Simulation summary

crystal	symmetry	method	result
orthorhombic Ba1 Ga2 Sn1 Zn1	Imm2, orthorhombic	r2SCAN	minimum Zn–Ga interatomic distance 2.55 Å; minimum Zn–Sn interatomic distance 2.74 Å; minimum Ba–Ga interatomic distance 3.51 Å
hexagonal Ge1 Sn1 Sr1	P6₃/mmc, hexagonal	r2SCAN	minimum Sn–Ge interatomic distance 2.74 Å; minimum Sr–Ge interatomic distance 3.19 Å; minimum Sr–Sn interatomic distance 3.41 Å
monoclinic O4 V1 Zr1	P2₁/c, monoclinic	r2SCAN+U	minimum V–O interatomic distance 1.90 Å; minimum Zr–O interatomic distance 2.05 Å
La2MgIr4Sb3	P-4m2	r2SCAN	minimum Ir–Sb interatomic distance 2.57 Å; minimum Mg–Ir interatomic distance 2.67 Å; minimum La–Ir interatomic distance 3.30 Å
orthorhombic Br1 Hg2 In1	Cmcm, orthorhombic	r2SCAN+rVV10	minimum In–Br interatomic distance 3.01 Å; nearest-neighbour spacing d(Hg–Hg) 3.14 Å
triclinic Ca2 Cr1 O8 Ta2	P-1, triclinic	r2SCAN+U	minimum Ta–O interatomic distance 1.84 Å; minimum Cr–O interatomic distance 2.00 Å; minimum Ca–O interatomic distance 2.22 Å
orthorhombic Cu1 Se3 Sr1 Y1	Cmcm, orthorhombic	r2SCAN	minimum Cu–Se interatomic distance 2.44 Å; minimum Y–Se interatomic distance 2.86 Å; minimum Sr–Se interatomic distance 3.11 Å
NbGaSi	Cmcm	r2SCAN	nearest-neighbour spacing d(Si–Si) 2.44 Å; nearest-neighbour spacing d(Ga–Ga) 2.56 Å; minimum Nb–Si interatomic distance 2.62 Å
triclinic Ba1 Fe1 K1 Na2 O18 Si4 Ti3	P1, triclinic	r2SCAN+U	minimum Si–O interatomic distance 1.61 Å; minimum Ti–O interatomic distance 1.72 Å; minimum Fe–O interatomic distance 1.91 Å; minimum Na–O interatomic distance 2.29 Å; minimum K–O interatomic distance 2.72 Å; minimum Ba–O interatomic distance 2.74 Å
La4ZnAl	C2/m	r2SCAN	minimum La–Zn interatomic distance 3.22 Å; minimum La–Al interatomic distance 3.27 Å
monoclinic Ba3 N7 P3	P2/c, monoclinic	r2SCAN	minimum P–N interatomic distance 1.60 Å; minimum Ba–N interatomic distance 2.72 Å
triclinic H2 I4 Pd1	P-1, triclinic	r2SCAN+rVV10	minimum H–I interatomic distance 1.62 Å; minimum Pd–I interatomic distance 2.64 Å
orthorhombic Au1 Bi1 O3	Pbcm, orthorhombic	r2SCAN	minimum Au–O interatomic distance 1.99 Å; minimum Bi–O interatomic distance 2.29 Å
orthorhombic Ca1 In3 Pd1	Pnma, orthorhombic	r2SCAN	minimum Pd–In interatomic distance 2.68 Å; minimum Ca–Pd interatomic distance 3.24 Å
tetragonal Ge1 Sb4 Sn5	I4/mmm, tetragonal	r2SCAN+rVV10	minimum Sn–Ge interatomic distance 2.85 Å; minimum Sn–Sb interatomic distance 3.02 Å
cubic Co2 Ti1 Zn1	Fm-3m, cubic	r2SCAN	minimum Co–Zn interatomic distance 2.51 Å; minimum Ti–Co interatomic distance 2.51 Å
tetragonal Fe1 Pd2	I4/mmm, tetragonal	r2SCAN	minimum Fe–Pd interatomic distance 2.59 Å
Rb2TlLaBr6	P21/c	r2SCAN+rVV10	minimum La–Br interatomic distance 2.93 Å; minimum Tl–Br interatomic distance 3.23 Å; minimum Rb–Br interatomic distance 3.38 Å
hexagonal B6 Ba2 F1 Na3 O12	P6₃/m, hexagonal	r2SCAN	minimum B–O interatomic distance 1.31 Å; minimum Na–O interatomic distance 2.28 Å; minimum Na–F interatomic distance 2.29 Å; minimum Ba–F interatomic distance 2.71 Å
monoclinic Cu7 La3 Si4	C2/m, monoclinic	r2SCAN	minimum Cu–Si interatomic distance 2.42 Å; nearest-neighbour spacing d(Cu–Cu) 2.46 Å; minimum La–Cu interatomic distance 3.01 Å
W2NI8	P-1	r2SCAN+U+rVV10	minimum W–N interatomic distance 1.83 Å; minimum W–I interatomic distance 2.70 Å
monoclinic Au1 H4 Rb5	C2/m, monoclinic	r2SCAN+rVV10	minimum Rb–H interatomic distance 2.90 Å; minimum Rb–Au interatomic distance 3.28 Å
orthorhombic Al2 Cu3 Th1	Cmmm, orthorhombic	r2SCAN	nearest-neighbour spacing d(Cu–Cu) 2.53 Å; minimum Cu–Al interatomic distance 2.59 Å; minimum Th–Cu interatomic distance 3.02 Å
rhombohedral Cu1 Ga1 Se4 Zn2	R3m, rhombohedral	r2SCAN	minimum Cu–Se interatomic distance 2.35 Å; minimum Zn–Se interatomic distance 2.38 Å; minimum Ga–Se interatomic distance 2.45 Å